DFT results

crystal; space group; case; functional; remark; result
amorphous zirconium aluminum hafnium yttrium oxynitride (Al/(Zr+Al+Hf+Y) = 0.31, Hf/(Zr+Al+Hf+Y) = 0.11, Y/(Zr+Al+Hf+Y) = 0.11, N/(N+O) = 0.45); -; -; r²SCAN+rVV10; "a learned potential made the glass; this method failed its lab check; its conductivities tend to be low"; Allen-Feldman thermal conductivity at 600 K 1.10 W/mK
Ti4Ir7Si6; Im-3m, cubic; -; DFT-r2SCAN; -; "closest Ir–Si contact distance 2.45 Å; closest Ti–Ir contact distance 2.79 Å"
Hf2Ti2Te3Se3; P-1, triclinic; superlattice, 2/2 stacking; DFT-r2SCAN; doubtful: it includes the strain energy of another functional's geometry; formation energy from the elements -1.1 eV/atom
NbO; Pm-3m, cubic; W(Nb), with 16.7% tungsten; HISS; -; density of states N(E) averaged over approximately EF ± 0.4 eV 0.290 states/eV per atom
Ba2Ca2SbAsO; I4mm; at 600 K; r²SCAN+rVV10; -; "median MFP of heat-carrying phonons 19 nm; median speed of heat-carrying phonons 2.3 km/s; median relaxation time of heat-carrying phonons 7.7 ps"
Ge4Se3S; P-1, triclinic; Ga(Ge), site multiplicity 2, Wyckoff letter i, coordinates 0.24, 0.87, 0.38; DD-RSH-CAM; -; "ZPL energy for electron capture by the 0 charge state 0.95 eV; lattice relaxation energy for electron capture by the 0 charge state 0.42 eV; average phonon energy for electron capture in charge state 0 22 meV; lower-bound estimate of the Huang–Rhys parameter S for electron trapping in charge state 0 18.7; classical ΔEb for nonradiative electron capture at charge 0 0.17 eV; emission peak energy for radiative electron capture in charge state 0 0.53 eV"
CoIrPt6; I4/mmm, tetragonal; -; DFT-r2SCAN; -; "volume dependence of the magnetic moment, ∂ln m/∂ln V 0.65; bulk modulus (K) 270 GPa"
CmHPo; P-6m2; -; DFT-r2SCAN; -; "E above hull 0.0 meV per atom; cohesive energy 3.81 eV/atom; mass density 11.52 g/cm3; total magnetic moment 0.00 μB per formula unit; DFT+SOC formation energy -0.962 eV/atom"
BaLa3Ti4O12; P1; -; r²SCAN+U; -; "mean Bader atomic volume of barium 20.6 Å^3; mean Bader atomic volume of lanthanum 17.8 Å^3; mean Bader atomic volume of titanium 7.6 Å^3; mean Bader atomic volume of oxygen 12.4 Å^3"
Cd4SeS3; R3m, rhombohedral; -; r²SCAN+rVV10; -; "max. phonon frequency 298 cm^-1; average phonon wavenumber 162 cm^-1; θD (from mean phonon frequency) 310 K; largest phonon band gap 34 cm^-1; energy of zero-point lattice vibrations 30.1 meV per atom; mass-specific isochoric heat capacity at 298 K 0.299 kJ/(kg K)"
WMn4Al; F-43m, cubic; -; DFT-r2SCAN; doubtful; formation energy from the elements 0.1 eV/atom
Ba3Rh2Sn4; C2/m, monoclinic; -; DFT-r2SCAN; -; "partial DOS of Ba 5d states at EF per eV and Ba atom 0.54; partial DOS of Rh 4d states at EF per eV and Rh atom 0.55; partial DOS of Sn 5s states at EF per eV and Sn atom 0.044; partial DOS of Sn 5p states at EF per eV and Sn atom 0.42"
MgZnTe2; Pmn21; -; r²SCAN+rVV10 and r²SCAN; -; "Fröhlich α (electrons) 0.424; conduction-band polaron binding energy 13 meV; electron polaron effective mass 0.20 mₑ; Fröhlich coupling constant α for holes 0.835; E_bind of the hole polaron 25 meV; mean LO phonon frequency ωLO 30 meV"
InGa5P2As4; Pm; +1.2% biaxial strain in the (001) plane; DFT-r2SCAN; -; CBM effective mass 0.06 mₑ
Ta4Ga2N; Pbam, orthorhombic; -; DFT-r2SCAN; -; "real permittivity ε′ at 633 nm 5.9; dielectric loss factor ε″ at 633 nm wavelength 22"
Ca2GeS4; P21, monoclinic; Se(S) (site 3 of 4), 1 of 16 replaced; DFT-HSE06; -; "a 6.569 Å; unit-cell parameter b 6.776 Å; c-axis lattice parameter 7.717 Å; ⟨dNN⟩ at the dopant site 2.321 Å; relative change in mean atomic volume 0.801 %"
Sr2SnSeS3; Ama2, orthorhombic; -; r²SCAN+rVV10; -; "closest Sn–S contact distance 2.40 Å; closest Sn–Se contact distance 2.56 Å; closest Sr–Se contact distance 2.99 Å; closest Sr–S contact distance 3.02 Å"
Ag2PbSe3; Cc, monoclinic; (11-3) face; r²SCAN+rVV10; -; surface energy σ 0.4 J/m2
Hf2NbZn2; C2/m, monoclinic; -; DFT-r2SCAN; -; "magnitude of CQ(Nb) 86.6 MHz; highest Nb NQR frequency 14.4 MHz; principal component of the electric field gradient at the zinc site 4.90 ×10²¹ V/m²; Zn quadrupolar asymmetry parameter ηQ 0.56; magnitude of CQ(Zn) 14.5 MHz; highest Zn NQR frequency 4.12 MHz"
cubic Dy2O3; -; B(O); DFT-HSE06; further charges may be stable; "ZPL energy for hole capture by the +2 charge state 3.61 eV; relaxation energy E_rel (hole capture, initial charge +2) 0.96 eV; avg. phonon energy (h⁺ capture at q = +2) 54 meV; S (Huang–Rhys, lower bound) for h⁺ capture at q = +2 17.7; classical NMP hole-capture barrier (initial charge state +2) 1.82 eV; peak emission energy Eem for hole capture at charge +2 (if radiative) 2.65 eV"
Sc4CoPt3; Pmmm; -; DFT-r2SCAN; -; magnetic moment 0.0 μB/atom
Pd (111) on a CaTiO3 (001) substrate; -; -; r²SCAN+rVV10; -; interfacial distance 1.94 Å
Ni2Pt3Zn; P4/mmm, tetragonal; -; DFT-r2SCAN; -; formation energy from the elements -0.3 eV/atom
Ba2Zn5In; Cmcm, orthorhombic; -; DFT-r2SCAN; -; "Ba 5p orbital occupancy per atom 6.0; occupied Ba 5p band center relative to the Fermi level -13.67 eV; Zn 3d orbital occupancy per atom 10; occupied Zn 3d band center relative to the Fermi level -7.34 eV; In 5s orbital occupancy per atom 1.7; occupied In 5s band center relative to the Fermi level -5.25 eV"
C7H7N3O2S; P-1, triclinic; -; r²SCAN+rVV10; -; "electron effective mass at 26° from c* 3.9 mₑ; electron effective mass in a direction tilted 6 degrees from the a axis 4.0 mₑ; me* at 13° from the (010) plane normal 9.2 mₑ"
FeGa2Cl8; C2/c, monoclinic; -; r²SCAN+U+rVV10; -; "E above hull 0.0 meV per atom; mass density 2.88 g/cm3"
La2PtSn4; Amm2, orthorhombic; -; DFT-r2SCAN; -; "Bader partial charge averaged over La sites 1.49 e; Bader partial charge averaged over Pt sites -1.46 e; Bader partial charge averaged over Sn sites -0.38 e"
Hg4ZnSe2Te3; Imm2, orthorhombic; -; DFT-r2SCAN; -; average volume per atom 32 Å3/atom
K2SrUTe4; P2/m, monoclinic; -; r²SCAN+rVV10 shifted to the HSE06 gap; -; "computed onset–gap separation (E_onset − E_gap) 0.49 eV; direct-transition absorption onset at α = 10 × 10⁴ cm⁻¹ 2.74 eV; α_dir(589 nm) 2.9 per μm; maximum theoretical PV efficiency for a 0.5-micrometer-thick absorber (direct absorption only) 15.4 %"
Ta14WSn; Cmmm, orthorhombic; -; DFT-r2SCAN; -; "Sn 5p orbital occupancy per atom 3.0; occupied Sn 5p band center relative to the Fermi level -3.74 eV"
Ba5AgIn4; P4/mmm, tetragonal; -; DFT-r2SCAN; -; ρλ product along the least favorable axis 38.0 ×10⁻¹⁶ Ω m²
ZnBeSe2; Pmc21, orthorhombic; -; r²SCAN+rVV10; -; "mass density 4.91 g/cm3; energy relative to the most stable decomposition products 22 meV per atom; cohesive energy 3.61 eV/atom"